First-principles data

| Crystal | Space group | System | Theory | Remark | Result |
|---|---|---|---|---|---|
| YRh$_2$In | No. 225 | - | r2SCAN | - | mass per unit volume 9.47 g/cc; formation energy ΔE$_{cp}$ relative to the most competing phases -44 meV atom⁻¹; atomization energy per atom 5.16 eV/atom; electronic density of states at the Fermi level N(E$_F$) 0.25 per eV per atom |
| LiMnCrO4 | P4122 | - | r²SCAN+U | - | mass per unit volume 4.30 g/cc; formation energy ΔE$_{cp}$ relative to the most competing phases -38 meV atom⁻¹ |
| Cu$_3$Nb$_7$O$_{19}$ | No. 176 | - | r²SCAN+U | - | mass per unit volume 5.58 g/cc; formation energy ΔE$_{cp}$ relative to the most competing phases 25 meV atom⁻¹ |
| Ca$_3$MnN$_3$ | No. 176 | - | r2SCAN | - | mass per unit volume 3.25 g/cc; formation energy ΔE$_{cp}$ relative to the most competing phases 24 meV atom⁻¹; atomization energy per atom 4.43 eV/atom |
| Pt2ScInTe5 | P-3m1 | - | r²SCAN+rVV10 | - | mass per unit volume 8.32 g/cc; formation energy ΔE$_{cp}$ relative to the most competing phases 41 meV atom⁻¹; atomization energy per atom 4.21 eV/atom; electronic density of states at the Fermi level N(E$_F$) 0.27 per eV per atom |
| amorphous In48Zn26Zr26 oxide | - | - | r²SCAN+rVV10 | a learned potential made the glass | dens. 6.11 g/cc |
| ScGaAl$_2$O$_6$ | No. 33 | - | r2SCAN | - | mass per unit volume 4.37 g/cc; formation energy ΔE$_{cp}$ relative to the most competing phases 35 meV atom⁻¹; atomization energy per atom 6.22 eV/atom |
| RbLa$_2$CuS$_4$ | No. 63 | - | r2SCAN | - | mass per unit volume 4.34 g/cc; formation energy ΔE$_{cp}$ relative to the most competing phases -10 meV atom⁻¹; atomization energy per atom 4.99 eV/atom |
| ScPS$_4$ | No. 14 | - | r2SCAN | - | mass per unit volume 2.15 g/cc; formation energy ΔE$_{cp}$ relative to the most competing phases 13 meV atom⁻¹; atomization energy per atom 4.28 eV/atom |
| Ti$_2$Pt$_2$AlSb | No. 122 | - | r2SCAN | - | mass per unit volume 9.333 g/cc; mean nearest-neighbour distance 2.581 Å; unit-cell parameter a 6.091 Å; unit-cell edge length c 12.18 Å; average Al-site bond length (4 nearest neighbors) 2.590 Å |
| amorphous W62Ni14Nb13Mo11 | - | - | r2SCAN | a learned potential made the glass; some cells are partly ordered | dens. 15.2 g/cc |
| ErBiO3 | R3c | - | r²SCANh | - | mass per unit volume 9.05 g/cc; formation energy ΔE$_{cp}$ relative to the most competing phases 46 meV atom⁻¹ |
| a-Ga–Si–Se (15 at.% Ga, 19 at.% Si and 66 at.% Se) | - | - | r²SCAN+rVV10 | a learned potential made the glass | mass density ρ$_m$ 3.749 g/cc; Young's modulus (Y) 14.743 GPa; average number of nearest neighbors per atom 2.797; avg. bond length 2.345 Å; ΔE$_f$ -0.435 eV/atom |
| Ba$_2$MnB$_2$O$_6$ | No. 12 | AFM, alternating (110) planes | r2SCAN | - | mass per unit volume 5.216 g/cc; mean nearest-neighbour distance 1.705 Å |
| KPd$_2$Pb | No. 59 | - | r2SCAN | - | mass per unit volume 7.06 g/cc; formation energy ΔE$_{cp}$ relative to the most competing phases 24 meV atom⁻¹; atomization energy per atom 3.23 eV/atom; electronic density of states at the Fermi level N(E$_F$) 0.38 per eV per atom |
| Y$_2$MnSbO$_7$ | No. 74 | - | r²SCAN+U | elastically unstable | mass per unit volume 5.79 g/cc |